| Compound | Space group | System | Method | Remark | Result |
|---|---|---|---|---|---|
| As2P | C2/m | at 300 K | r2SCAN+rVV10 | - | median mean free path Λ of thermal energy carriers 68 nm; median heat-carrier speed 2.3 km s⁻¹; median lifetime of heat-carrying phonons 25 ps |
| orthorhombic VWCr3 | #63 | - | r²SCAN | - | plasma frequency 4.03 eV; r.m.s. Fermi speed 4.64 ×10⁵ m/s; product of electrical resistivity ρ and carrier mean free path λ 14.9 ×10⁻¹⁶ Ω m²; minimum plasma frequency 2.72 eV; plasma frequency along the direction where it is highest 4.55 eV; resistivity × MFP along the best axis 11.9 ×10⁻¹⁶ Ω m² |
| orthorhombic Al2Te5 | #36 | +2% biaxial strain in the (001) plane | r2SCAN+D3(BJ) | - | min. optical phonon freq. at Γ (imag. as negative) 17.00 cm-1 |
| orthorhombic SrTeSe2 | #31 | - | r2SCAN and r2SCAN+rVV10 | - | electronic part of the relative permittivity (ε_el) 9.81; lattice contribution to the static dielectric constant 8.16; index of refraction (n) 3.13; n_max − n_min 1.360; optical reflectivity at photon energies below E_g 0.266; electronic part of the polarisability (α_el) 22.4 Å³ per formula unit |
| monoclinic K2TeO3 | #9 | - | PBEsol | - | static relative permittivity 7.2 |
| orthorhombic Ca3PSb | #59 | - | PBEsol+D3(BJ) | - | electron band mass 0.42 m0 |
| AgHg2AlS4 | I-42m | - | HSE06 with spin–orbit coupling | - | Seebeck coefficient along a at zero doping and T = 900 K -647 μV K⁻¹; intrinsic c-axis thermopower at 900 K -716 μV K⁻¹ |
| monoclinic In4Al2NSb5 | #6 | - | HSE06 | - | formation enthalpy -0.04 eV per atom |
| trigonal CsNO2 | #152 | H_{i} | r2SCAN with HSE06 band edges | - | E_ZPL (electron capture, initial charge +1) 2.20 eV; Franck–Condon shift for electron capture at charge +1 1.27 eV; classical barrier for electron capture by multiphonon emission at a center of charge +1 0.17 eV |
| skippenite (Bi2TeSe2) | #166 | (0001) slab, top layer Se, then Bi, from the bulk band edges | HSE06 | - | surface electron affinity χ 4.76 eV |
| orthorhombic EuZrS3 | #62 | - | r²SCAN | - | net magnetization 0.00 μB/atom |
| cubic InIr4Se8 | #216 | - | r²SCAN | - | interband imaginary permittivity ε″ at 3 eV 10; interband imaginary permittivity ε″ at 5 eV 9.2 |
| amorphous HfO2-MgO-La2O3 (41 mol% MgO and 2.6 mol% La2O3, balance HfO2) | - | - | r2SCAN+rVV10 | a learned potential made the glass | specific heat capacity in the harmonic approximation at 100 K 0.138 J/g·K; specific heat capacity in the harmonic approximation at 150 K 0.213 J/g·K; specific heat capacity in the harmonic approximation at 200 K 0.272 J/g·K; specific heat capacity in the harmonic approximation at 250 K 0.316 J/g·K; specific heat capacity in the harmonic approximation at room temperature 0.348 J/g·K; specific heat capacity in the harmonic approximation at 400 K 0.388 J/g·K |
| orthorhombic MgCo2Sn2 | #59 | - | r²SCAN | - | mean Bader effective charge Q_B of Mg 1.58 e; mean Bader effective charge Q_B of Co -0.69 e; mean Bader effective charge Q_B of Sn -0.10 e |
| B35 CoSn(0001)/trigonal TiSe2(0001) interface | - | - | r2SCAN+rVV10 | - | work of interfacial separation 1.37 J/m^2; shortest film–substrate distance 2.34 Å; work function of CoSn minus that of TiSe2 -0.75 eV |
| Ce3Cr2N6 | I4/mmm | - | r²SCAN | - | D(E_F) 0.63 per eV per atom |
| hexagonal Sr3CoN3 | #176 | - | r²SCAN | - | Weiss temperature -178 K |
| α-Al2O3 | - | V_{O}, in the growth that favours it most | r2SCAN with HSE06 band edges | - | defect formation energy ΔH_D,q (q = -4, E_F = E_V) 35.00 eV |
| Ge(SO4)2 | C2/c | electrons | HSE06 with spin–orbit coupling | - | thermoelectric power at room temperature and a carrier density of 1e+18 cm⁻³ -504 μV K⁻¹; thermoelectric power at room temperature and a carrier density of 1e+19 cm⁻³ -308 μV K⁻¹; thermoelectric power at room temperature and a carrier density of 1e+20 cm⁻³ -134 μV K⁻¹; thermoelectric power at room temperature and a carrier density of 1e+21 cm⁻³ -47 μV K⁻¹ |
| K3Fe5F15 | Pbam | - | r2SCAN+U | - | electron occupation of the 3p subshell per potassium atom 6.0; K 3p-band center vs. E_F (occupied states) -13.27 eV; electron occupation of the 3d subshell per iron atom 5.9; Fe 3d-band center vs. E_F (occupied states) -5.20 eV; electron occupation of the 2p subshell per fluorine atom 5.7; F 2p-band center vs. E_F (occupied states) -5.37 eV |
| monoclinic BeCdHgSe3 | #8 | - | rSCAN | - | formation enthalpy -0.60 eV per atom |
| orthorhombic BaIrAl2 | #63 | - | r²SCAN | - | electron-phonon coupling parameter λ_ep 0.35; percentage of the electron-phonon coupling constant λ from the three lowest branches 22 %; SC transition temperature (Tc) 0.00 K; superconducting critical temperature T_c (anisotropic calculation) 0.00 K; renormalized Sommerfeld coefficient γ_0(1 + λ_ep) 4.9 mJ/(K² mol of formula units); N(E_F) for both spins 0.38 per eV per atom |
| monoclinic Sr2Mg2As3 | #12 | - | r2SCAN+rVV10 | - | electron occupation of the 4s subshell per arsenic atom 1.8; band center ε_4s − E_VBM of occupied As states -10.34 eV; electron occupation of the 4p subshell per arsenic atom 4.8; band center ε_4p − E_VBM of occupied As states -2.24 eV |
| amorphous B0.1C0.64H0.26 (mass density 2.076 g cm⁻³) | - | - | r2SCAN+rVV10 | a learned potential made the glass; this method failed its lab check; its conductivities tend to be low | Allen–Feldman κ at 100 K 0.405 W/m·K; Allen–Feldman κ at 150 K 0.699 W/m·K; Allen–Feldman κ at 200 K 0.976 W/m·K; Allen–Feldman κ at 250 K 1.22 W/m·K; Allen–Feldman κ at 400 K 1.73 W/m·K; Allen–Feldman κ at 500 K 1.94 W/m·K |
| orthorhombic CaSn | #63 | - | r²SCAN | - | plasma frequency 2.92 eV; r.m.s. Fermi speed 4.95 ×10⁵ m/s; product of electrical resistivity ρ and carrier mean free path λ 31.7 ×10⁻¹⁶ Ω m²; minimum plasma frequency 2.31 eV; plasma frequency along the direction where it is highest 3.23 eV; resistivity × MFP along the best axis 25.0 ×10⁻¹⁶ Ω m² |
| monoclinic Pu2VCl8 | #12 | - | r2SCAN+U+rVV10 | - | in-plane hole mass 5.6 m0; m_h* (DOS) 6.6 m0; VB effective density of states at room temperature 4.2e+20 cm⁻³; energy separation to the next valence band of the same spin 0.07 eV; splitting between the highest spin-up and highest spin-down valence states 2.04 eV |
| MnRhCu14 | Amm2 | - | r²SCAN | - | volume 11.8 Å³/atom |
| Y2MgAu3Zn4 | P-4m2 | - | r²SCAN | - | interband imaginary permittivity ε″ at 0.5 eV 83; interband imaginary permittivity ε″ at 0.75 eV 42; interband imaginary permittivity ε″ at 1 eV 29; interband imaginary permittivity ε″ at 1.25 eV 18; interband imaginary permittivity ε″ at 1.5 eV 12; interband imaginary permittivity ε″ at 2 eV 8.8 |
| monoclinic BaMnSe2 | #14 | - | HSE06 | - | computed E_gap 2.85 eV |
| BaGa2Ge2O8 | P21/c | at 600 K | r²SCAN | - | a-axis κ_ph within one 100 nm crystallite 1.2 W/m·K; intragrain lattice thermal conductivity along b for a grain size of 100 nm 1.2 W/m·K; κ_L along c in a single 100 nm grain 1.1 W/m·K |
| Ca3EuCl4F4 | P4mm | - | r²SCAN | - | site-projected magnetic moment of Eu 6.75 Bohr magnetons |
| rhombohedral Mn2AlCr3S8 | #166 | - | r²SCAN | - | electron band mass 2.00 m0 |